{"compound": "HfZr₂NiAg₂Al₃", "space_group": "#38", "method": "r²SCAN", "mean atoms-in-molecules (AIM) charge on Hf [e]": 1.51, "mean atoms-in-molecules (AIM) charge on Zr [e]": 1.50, "mean atoms-in-molecules (AIM) charge on Ni [e]": -2.81, "mean atoms-in-molecules (AIM) charge on Ag [e]": -2.24, "mean atoms-in-molecules (AIM) charge on Al [e]": 0.93}